| Compound | Space group | Theory | Result |
|---|---|---|---|
| B2 MnZn | - | PBEsol | cell volume V 26.04 Å³; number of atoms in the cell 2 |
| AgTl2AlF6 | Fm-3m, no. 225 | PET-MAD-S 1.6 (machine-learned potential) | volume of the unit cell (Z = 4) 607.8 Å³ |
| BeIn2P2S | P-6m2, no. 187 | r²SCAN | conventional cell volume 136.5 Å³; number of atoms in the cell 6; volume per atom 22.75 Å³ |
| Cs2AgAs | Cmcm, no. 63 | r2SCAN+rVV10 | conventional cell volume 568.8 Å³; number of atoms in the cell 16; volume per atom 35.55 Å³ |
| Ti3SiO8 | Pm, no. 6 | r²SCAN | unit cell volume (12 atoms) 181.9 Å³; volume per atom 15.16 Å³ |
| AgZnAsS4 | I-4, no. 82 | AM05 | unit cell volume (14 atoms) 298.1 Å³ |
| BaSrAu2 | P4/mmm, no. 123 | PET-OMat-S (machine-learned potential) | volume of the conventional unit cell 122.7 Å³; number of formula units Z 1 |
| Y8NTe4Se3 | R-3m, no. 166 | r2SCAN+rVV10 | conventional cell volume (hexagonal axes) 1204 Å³; number of atoms in the cell 48 |